DFT results

| Compound | Space group | Theory | Remark | Result |
|---|---|---|---|---|
| Pr(HCO2)3 | R3m | DFT (r2SCAN) | signs depend on the cell's orientation | electrons' part of the Pockels coefficient (r22) -1.15 pm/V; electrons' part of the Pockels coefficient (r51) -0.01 pm/V; electrons' part of the Pockels coefficient (r33) 0.32 pm/V; electrons' part of the Pockels coefficient (r13) -0.01 pm/V |
| MgPt3O6 | Cmmm | r2SCAN + spin-orbit coupling | - | valence spin splitting 0.00 meV; valence spin splitting coefficient α 0.00 eV Å; conduction spin splitting 0.00 meV; conduction spin splitting coefficient α 0.00 eV Å |